Calculations on Hf6ZnIn2 [P-62m] with r2SCAN meta-GGA yield a reflectance (450 nm) of 43 %, a reflectance (550 nm) of 56 %, a reflectance (633 nm) of 58 % and a reflectance (650 nm) of 58 %.
With r2SCAN meta-GGA, we obtain for Ni2MgY2 [Immm, no. 71] a reflectance (450 nm) of 50 %, a reflectance (550 nm) of 56 %, a reflectance (633 nm) of 56 % and a reflectance (650 nm) of 56 %.
With r2SCAN meta-GGA, we obtain for Ca2ZrPt4Ga3 [P-4m2] a reflectance (450 nm) of 51 %, a reflectance (550 nm) of 54 %, a reflectance (633 nm) of 56 % and a reflectance (650 nm) of 57 %.
With r2SCAN meta-GGA, we obtain for Sc8As3PSe4 [R-3m, no. 166] a reflectance (450 nm) of 33 %, a reflectance (550 nm) of 28 %, a reflectance (633 nm) of 25 % and a reflectance (650 nm) of 25 %.
Calculations on TiTaW6 [P4/mmm] with r2SCAN meta-GGA yield a reflectance (450 nm) of 51 %, a reflectance (550 nm) of 54 %, a reflectance (633 nm) of 57 % and a reflectance (650 nm) of 58 %.
Calculations on Al3AuRhNiHf3 [P-6, no. 174] with r2SCAN meta-GGA yield a reflectance (450 nm) of 51 %, a reflectance (550 nm) of 54 %, a reflectance (633 nm) of 57 % and a reflectance (650 nm) of 57 %.
Calculations on RhNb3C [Cmcm, no. 63] with r2SCAN meta-GGA yield a reflectance (450 nm) of 52 %, a reflectance (550 nm) of 56 %, a reflectance (633 nm) of 59 % and a reflectance (650 nm) of 59 %.
Calculations on AlMo6Si [Pm-3, no. 200] with r2SCAN meta-GGA yield a reflectance (450 nm) of 56 %, a reflectance (550 nm) of 59 %, a reflectance (633 nm) of 59 % and a reflectance (650 nm) of 60 %.
With r2SCAN meta-GGA, we obtain for ScGe [I41/amd] a reflectance (450 nm) of 47 %, a reflectance (550 nm) of 46 %, a reflectance (633 nm) of 48 % and a reflectance (650 nm) of 49 %.
With r2SCAN meta-GGA, we obtain for YZn3Ga2 [C2/m] a reflectance (450 nm) of 59 %, a reflectance (550 nm) of 58 %, a reflectance (633 nm) of 59 % and a reflectance (650 nm) of 59 %.
Calculations on Y3Pt9GaB2 [P-3m1] with r2SCAN meta-GGA yield a reflectance (450 nm) of 50 %, a reflectance (550 nm) of 57 %, a reflectance (633 nm) of 57 % and a reflectance (650 nm) of 56 %.
Calculations on SnMoV4 [P4/mmm, no. 123] with r2SCAN meta-GGA yield a reflectance (450 nm) of 55 %, a reflectance (550 nm) of 58 %, a reflectance (633 nm) of 60 % and a reflectance (650 nm) of 60 %.
Calculations on trimanganese silicide [I4/mmm, no. 139] with r2SCAN meta-GGA yield a reflectance (450 nm) of 50 %, a reflectance (550 nm) of 53 %, a reflectance (633 nm) of 54 % and a reflectance (650 nm) of 54 %.
With r2SCAN meta-GGA, we obtain for SnAlHf4 [I422, no. 97] a reflectance (450 nm) of 49 %, a reflectance (550 nm) of 45 %, a reflectance (633 nm) of 45 % and a reflectance (650 nm) of 45 %.
With r2SCAN meta-GGA, we obtain for RuNbTa2 [P4/mmm, no. 123] a reflectance (450 nm) of 53 %, a reflectance (550 nm) of 56 %, a reflectance (633 nm) of 59 % and a reflectance (650 nm) of 59 %.
With r2SCAN meta-GGA, we obtain for Ga2Pt2ThLi [P-3m1, no. 164] a reflectance (450 nm) of 42 %, a reflectance (550 nm) of 52 %, a reflectance (633 nm) of 59 % and a reflectance (650 nm) of 62 %.
Calculations on Ga3Pd12Sb [P4/mmm, no. 123] with r2SCAN meta-GGA yield a reflectance (450 nm) of 64 %, a reflectance (550 nm) of 63 %, a reflectance (633 nm) of 63 % and a reflectance (650 nm) of 64 %.
With r2SCAN meta-GGA, we obtain for ZnPt2Ti [Pmmn, no. 59] a reflectance (450 nm) of 51 %, a reflectance (550 nm) of 53 %, a reflectance (633 nm) of 56 % and a reflectance (650 nm) of 56 %.
With r2SCAN meta-GGA, we obtain for Zr6WGa2 [P-62m] a reflectance (450 nm) of 50 %, a reflectance (550 nm) of 54 %, a reflectance (633 nm) of 54 % and a reflectance (650 nm) of 54 %.
With r2SCAN meta-GGA, we obtain for ZrNiSrS3 [Cmcm, no. 63] a reflectance (450 nm) of 34 %, a reflectance (550 nm) of 35 %, a reflectance (633 nm) of 38 % and a reflectance (650 nm) of 38 %.
With r2SCAN meta-GGA, we obtain for Zn5LaCa4 [P4/mmm, no. 123] a reflectance (450 nm) of 59 %, a reflectance (550 nm) of 58 %, a reflectance (633 nm) of 55 % and a reflectance (650 nm) of 57 %.
Calculations on terbium trialuminide [R-3m, no. 166] with r2SCAN meta-GGA yield a reflectance (450 nm) of 61 %, a reflectance (550 nm) of 60 %, a reflectance (633 nm) of 61 % and a reflectance (650 nm) of 61 %.
Calculations on IrMo2B2 [Immm, no. 71] with r2SCAN meta-GGA yield a reflectance (450 nm) of 57 %, a reflectance (550 nm) of 61 %, a reflectance (633 nm) of 61 % and a reflectance (650 nm) of 61 %.
Calculations on InZnMg2 [Pmmm, no. 47] with r2SCAN meta-GGA yield a reflectance (450 nm) of 83 %, a reflectance (550 nm) of 81 %, a reflectance (633 nm) of 72 % and a reflectance (650 nm) of 71 %.
Calculations on Mo2Nb [I4/mmm, no. 139] with r2SCAN meta-GGA yield a reflectance (450 nm) of 60 %, a reflectance (550 nm) of 56 %, a reflectance (633 nm) of 58 % and a reflectance (650 nm) of 59 %.
Calculations on Zr2LaSi4 [Immm, no. 71] with r2SCAN meta-GGA yield a reflectance (450 nm) of 44 %, a reflectance (550 nm) of 55 %, a reflectance (633 nm) of 59 % and a reflectance (650 nm) of 59 %.
Calculations on Al4Ir3Rh [I4/mmm, no. 139] with r2SCAN meta-GGA yield a reflectance (450 nm) of 39 %, a reflectance (550 nm) of 44 %, a reflectance (633 nm) of 48 % and a reflectance (650 nm) of 49 %.
With r2SCAN meta-GGA, we obtain for GaZnCa [C2/m, no. 12] a reflectance (450 nm) of 57 %, a reflectance (550 nm) of 61 %, a reflectance (633 nm) of 57 % and a reflectance (650 nm) of 57 %.
With r2SCAN meta-GGA, we obtain for Ga3ZnRh4Y2 [P-4m2, no. 115] a reflectance (450 nm) of 58 %, a reflectance (550 nm) of 55 %, a reflectance (633 nm) of 56 % and a reflectance (650 nm) of 57 %.
With r2SCAN meta-GGA, we obtain for SrIr2B2 [Fddd] a reflectance (450 nm) of 41 %, a reflectance (550 nm) of 40 %, a reflectance (633 nm) of 41 % and a reflectance (650 nm) of 41 %.
Calculations on CoHf6Sb2 [P-62m, no. 189] with r2SCAN meta-GGA yield a reflectance (450 nm) of 48 %, a reflectance (550 nm) of 50 %, a reflectance (633 nm) of 52 % and a reflectance (650 nm) of 54 %.
With r2SCAN meta-GGA, we obtain for Al2ZnLa4 [R-3m, no. 166] a reflectance (450 nm) of 62 %, a reflectance (550 nm) of 54 %, a reflectance (633 nm) of 56 % and a reflectance (650 nm) of 57 %.